monoclinic InAu6Mn2 in C2/m was studied in r2SCAN with spin–orbit coupling, where its anisotropy field equals 1.2 T, its magnetic hardness parameter equals 0.98, its BH_max limit equals 81 kJ/m³ and its magnetization due to electron spin equals 0.64 T.